monoclinic Mn(OH)₃ (Cc, no. 9), double counting: following, kelvin: 600 by PBEsol+DMFT at 600 K, paramagnetic => E_g (DMFT, paramagnetic) 1.6 eV, largest dynamically screened local magnetic moment along a single axis in the paramagnetic phase (DMFT) 3.9 μB, maximum DMFT instantaneous local moment √⟨m_z²⟩ 4.00 μB
monoclinic NiCoFe₂Se₈ (P2, no. 3) by PBEsol+DMFT at 600 K with a fixed double counting, paramagnetic => E_g (DMFT, paramagnetic) 0.0 eV, DMFT mass enhancement 1/Z 1.9, DMFT Sommerfeld coefficient per mole of formula units 39.4 mJ/(mol K²), maximum DMFT instantaneous local moment √⟨m_z²⟩ 1.58 μB, largest dynamically screened local magnetic moment along a single axis in the paramagnetic phase (DMFT) 0.6 μB
orthorhombic FePd (Pmmm, no. 47), double counting: fixed, kelvin: 600 by PBEsol+DMFT at 600 K with a fixed double counting, paramagnetic => E_g (DMFT, paramagnetic) 0.0 eV, largest dynamically screened local magnetic moment along a single axis in the paramagnetic phase (DMFT) 2.9 μB, maximum DMFT instantaneous local moment √⟨m_z²⟩ 3.06 μB
tetragonal La₂Co₂GeSi (P4mm, no. 99), double counting: fixed, kelvin: 600 by PBEsol+DMFT at 600 K with a fixed double counting, paramagnetic => E_g (DMFT, paramagnetic) 0.0 eV, DMFT mass enhancement 1/Z 1.8, DMFT Sommerfeld coefficient per mole of formula units 29.7 mJ/(mol K²), largest dynamically screened local magnetic moment along a single axis in the paramagnetic phase (DMFT) 0.4 μB, maximum DMFT instantaneous local moment √⟨m_z²⟩ 1.47 μB
orthorhombic LiFeO₂ (Pmc2₁, no. 26), double counting: following, kelvin: 600 by PBEsol+DMFT at 600 K, paramagnetic => E_g (DMFT, paramagnetic) 4.4 eV, largest dynamically screened local magnetic moment along a single axis in the paramagnetic phase (DMFT) 4.7 μB, maximum DMFT instantaneous local moment √⟨m_z²⟩ 4.70 μB
rhombohedral CoHf(BO₃)₂ (R3̄, no. 148), double counting: following, kelvin: 1200 by PBEsol+DMFT at 1200 K, paramagnetic => E_g (DMFT, paramagnetic) 4.8 eV, largest dynamically screened local magnetic moment along a single axis in the paramagnetic phase (DMFT) 2.9 μB, maximum DMFT instantaneous local moment √⟨m_z²⟩ 2.91 μB
monoclinic Li₄CoTiO₆ (P2/m, no. 10), u: 7.1, double counting: following, kelvin: 600 by PBEsol+DMFT at 600 K with U = 7.1 eV, paramagnetic => E_g (DMFT, paramagnetic) 0.4 eV, largest dynamically screened local magnetic moment along a single axis in the paramagnetic phase (DMFT) 1.0 μB, maximum DMFT instantaneous local moment √⟨m_z²⟩ 1.54 μB
hexagonal CaNi₅ (P6/mmm, no. 191), double counting: fixed, kelvin: 600 by PBEsol+DMFT at 600 K with a fixed double counting, paramagnetic => E_g (DMFT, paramagnetic) 0.0 eV, DMFT mass enhancement 1/Z 1.9, DMFT Sommerfeld coefficient per mole of formula units 42.4 mJ/(mol K²), largest dynamically screened local magnetic moment along a single axis in the paramagnetic phase (DMFT) 0.3 μB, maximum DMFT instantaneous local moment √⟨m_z²⟩ 1.01 μB
CuCo3S4 (I-42m), double counting: fixed, kelvin: 600 by PBEsol+DMFT at 600 K with a fixed double counting, paramagnetic => E_g (DMFT, paramagnetic) 0.0 eV, DMFT mass enhancement 1/Z 2.5, DMFT Sommerfeld coefficient per mole of formula units 56.4 mJ/(mol K²), largest dynamically screened local magnetic moment along a single axis in the paramagnetic phase (DMFT) 1.1 μB, maximum DMFT instantaneous local moment √⟨m_z²⟩ 1.83 μB
cubic YCu₆O₈ (Fm3̄m, no. 225), double counting: following, kelvin: 600 by PBEsol+DMFT at 600 K, paramagnetic => E_g (DMFT, paramagnetic) 0.0 eV, largest dynamically screened local magnetic moment along a single axis in the paramagnetic phase (DMFT) 0.5 μB, maximum DMFT instantaneous local moment √⟨m_z²⟩ 0.89 μB
tetragonal Mn₃Fe₈AlS₁₆ (P4̄m2, no. 115), double counting: fixed, kelvin: 600 by PBEsol+DMFT at 600 K with a fixed double counting, paramagnetic => E_g (DMFT, paramagnetic) 0.0 eV, largest dynamically screened local magnetic moment along a single axis in the paramagnetic phase (DMFT) 3.9 μB, maximum DMFT instantaneous local moment √⟨m_z²⟩ 4.08 μB
cubic V₂ReMn (Fm3̄m, no. 225), double counting: fixed, kelvin: 600 by PBEsol+DMFT at 600 K with a fixed double counting, paramagnetic => E_g (DMFT, paramagnetic) 0.0 eV, DMFT mass enhancement 1/Z 1.3, DMFT Sommerfeld coefficient per mole of formula units 6.3 mJ/(mol K²), largest dynamically screened local magnetic moment along a single axis in the paramagnetic phase (DMFT) 0.3 μB, maximum DMFT instantaneous local moment √⟨m_z²⟩ 2.04 μB
ScMnBi2 (P-3m1), double counting: fixed, kelvin: 600 by PBEsol+DMFT at 600 K with a fixed double counting, paramagnetic => E_g (DMFT, paramagnetic) 0.0 eV, largest dynamically screened local magnetic moment along a single axis in the paramagnetic phase (DMFT) 3.8 μB, maximum DMFT instantaneous local moment √⟨m_z²⟩ 3.87 μB
Y2Co12Ni5 (R3m), double counting: fixed, kelvin: 600 by PBEsol+DMFT at 600 K with a fixed double counting, paramagnetic => E_g (DMFT, paramagnetic) 0.0 eV, DMFT mass enhancement 1/Z 2.0, DMFT Sommerfeld coefficient per mole of formula units 206.0 mJ/(mol K²), largest dynamically screened local magnetic moment along a single axis in the paramagnetic phase (DMFT) 0.7 μB, maximum DMFT instantaneous local moment √⟨m_z²⟩ 1.57 μB
CdI2-type TiCl₂, double counting: following, kelvin: 600 by PBEsol+DMFT at 600 K, paramagnetic => E_g (DMFT, paramagnetic) 1.3 eV, largest dynamically screened local magnetic moment along a single axis in the paramagnetic phase (DMFT) 1.9 μB, maximum DMFT instantaneous local moment √⟨m_z²⟩ 2.08 μB
rhombohedral FeAlO₂ (R3̄m, no. 166), u: 4.4, double counting: following, kelvin: 600 by PBEsol+DMFT at 600 K with U = 4.4 eV, paramagnetic => E_g (DMFT, paramagnetic) 0.0 eV, largest dynamically screened local magnetic moment along a single axis in the paramagnetic phase (DMFT) 3.0 μB, maximum DMFT instantaneous local moment √⟨m_z²⟩ 3.10 μB
triclinic MnMoCl₆ (P1, no. 1), u: 4.0, double counting: following, kelvin: 600 by PBEsol+DMFT at 600 K with U = 4 eV, paramagnetic => E_g (DMFT, paramagnetic) 0.0 eV, largest dynamically screened local magnetic moment along a single axis in the paramagnetic phase (DMFT) 4.8 μB, maximum DMFT instantaneous local moment √⟨m_z²⟩ 4.80 μB
cubic quadruple perovskite LaMn₇O₁₂, double counting: following, kelvin: 600 by PBEsol+DMFT at 600 K, paramagnetic => E_g (DMFT, paramagnetic) 0.0 eV, largest dynamically screened local magnetic moment along a single axis in the paramagnetic phase (DMFT) 4.0 μB, maximum DMFT instantaneous local moment √⟨m_z²⟩ 4.03 μB
tetragonal Rb₃Mn₄CuP₄ (I4/mmm, no. 139), double counting: following, kelvin: 600 by PBEsol+DMFT at 600 K, paramagnetic => E_g (DMFT, paramagnetic) 0.8 eV, largest dynamically screened local magnetic moment along a single axis in the paramagnetic phase (DMFT) 4.6 μB, maximum DMFT instantaneous local moment √⟨m_z²⟩ 4.61 μB
L12 Fe₃Ga, double counting: fixed, kelvin: 600 by PBEsol+DMFT at 600 K with a fixed double counting, paramagnetic => E_g (DMFT, paramagnetic) 0.0 eV, largest dynamically screened local magnetic moment along a single axis in the paramagnetic phase (DMFT) 1.7 μB, maximum DMFT instantaneous local moment √⟨m_z²⟩ 2.31 μB
tetragonal LaCoSb₂ (P4/nmm, no. 129), double counting: fixed, kelvin: 600 by PBEsol+DMFT at 600 K with a fixed double counting, paramagnetic => E_g (DMFT, paramagnetic) 0.0 eV, DMFT mass enhancement 1/Z 2.2, DMFT Sommerfeld coefficient per mole of formula units 22.5 mJ/(mol K²), largest dynamically screened local magnetic moment along a single axis in the paramagnetic phase (DMFT) 0.7 μB, maximum DMFT instantaneous local moment √⟨m_z²⟩ 1.51 μB
Bi2CoFeO6 (I4mm), double counting: following, kelvin: 600 by PBEsol+DMFT at 600 K, paramagnetic => E_g (DMFT, paramagnetic) 2.1 eV, largest dynamically screened local magnetic moment along a single axis in the paramagnetic phase (DMFT) 4.7 μB, maximum DMFT instantaneous local moment √⟨m_z²⟩ 4.70 μB
orthorhombic Ca₂ScFe₂Si₃ (Cmcm, no. 63), double counting: fixed, kelvin: 600 by PBEsol+DMFT at 600 K with a fixed double counting, paramagnetic => E_g (DMFT, paramagnetic) 0.0 eV, DMFT mass enhancement 1/Z 1.7, DMFT Sommerfeld coefficient per mole of formula units 35.5 mJ/(mol K²), largest dynamically screened local magnetic moment along a single axis in the paramagnetic phase (DMFT) 0.9 μB, maximum DMFT instantaneous local moment √⟨m_z²⟩ 1.94 μB
YCu2O4 (I41/a), double counting: fixed, kelvin: 600 by PBEsol+DMFT at 600 K with a fixed double counting, paramagnetic => E_g (DMFT, paramagnetic) 0.0 eV, DMFT mass enhancement 1/Z 2.1, DMFT Sommerfeld coefficient per mole of formula units 18.6 mJ/(mol K²), largest dynamically screened local magnetic moment along a single axis in the paramagnetic phase (DMFT) 0.3 μB, maximum DMFT instantaneous local moment √⟨m_z²⟩ 0.86 μB
hexagonal MnFeP, double counting: fixed, kelvin: 600 by PBEsol+DMFT at 600 K with a fixed double counting, paramagnetic => E_g (DMFT, paramagnetic) 0.0 eV, largest dynamically screened local magnetic moment along a single axis in the paramagnetic phase (DMFT) 2.8 μB, maximum DMFT instantaneous local moment √⟨m_z²⟩ 3.10 μB
orthorhombic La₂Ag₂O₅ (Pbam, no. 55), double counting: following, kelvin: 600 by PBEsol+DMFT at 600 K, paramagnetic => E_g (DMFT, paramagnetic) 0.0 eV, DMFT mass enhancement 1/Z 1.13, DMFT Sommerfeld coefficient per mole of formula units 7.1 mJ/(mol K²), largest dynamically screened local magnetic moment along a single axis in the paramagnetic phase (DMFT) 0.09 μB, maximum DMFT instantaneous local moment √⟨m_z²⟩ 0.65 μB
tetragonal RbCrCl₃ (P4/mbm, no. 127), u: 3.9, double counting: following, kelvin: 600 by PBEsol+DMFT at 600 K with U = 3.9 eV, paramagnetic => E_g (DMFT, paramagnetic) 0.6 eV, largest dynamically screened local magnetic moment along a single axis in the paramagnetic phase (DMFT) 3.9 μB, maximum DMFT instantaneous local moment √⟨m_z²⟩ 3.99 μB
tetragonal ScCrFeSi₂ (P4/nmm, no. 129), double counting: fixed, kelvin: 600 by PBEsol+DMFT at 600 K with a fixed double counting, paramagnetic => E_g (DMFT, paramagnetic) 0.0 eV, DMFT mass enhancement 1/Z 2.1, DMFT Sommerfeld coefficient per mole of formula units 30.6 mJ/(mol K²), DMFT local moment m_loc on long timescales 1.4 μB, instantaneous on-site magnetic moment m_inst (DMFT) 2.42 μB
tetragonal KFe₂S₂ (I4/mmm, no. 139), double counting: fixed, kelvin: 600 by PBEsol+DMFT at 600 K with a fixed double counting, paramagnetic => E_g (DMFT, paramagnetic) 0.0 eV, largest dynamically screened local magnetic moment along a single axis in the paramagnetic phase (DMFT) 2.7 μB, maximum DMFT instantaneous local moment √⟨m_z²⟩ 2.89 μB
trigonal Co₇Mo₉N₁₆ (P3̄m1, no. 164), double counting: fixed, kelvin: 600 by PBEsol+DMFT at 600 K with a fixed double counting, paramagnetic => E_g (DMFT, paramagnetic) 0.0 eV, largest dynamically screened local magnetic moment along a single axis in the paramagnetic phase (DMFT) 2.0 μB, maximum DMFT instantaneous local moment √⟨m_z²⟩ 2.21 μB
TaFe3 (P-4m2), double counting: fixed, kelvin: 600 by PBEsol+DMFT at 600 K with a fixed double counting, paramagnetic => E_g (DMFT, paramagnetic) 0.0 eV, largest dynamically screened local magnetic moment along a single axis in the paramagnetic phase (DMFT) 2.2 μB, maximum DMFT instantaneous local moment √⟨m_z²⟩ 2.57 μB
orthorhombic Fe₂GeN₃ (Cmc2₁, no. 36), double counting: following, kelvin: 600 by PBEsol+DMFT at 600 K, paramagnetic => E_g (DMFT, paramagnetic) 0.0 eV, largest dynamically screened local magnetic moment along a single axis in the paramagnetic phase (DMFT) 4.0 μB, maximum DMFT instantaneous local moment √⟨m_z²⟩ 4.03 μB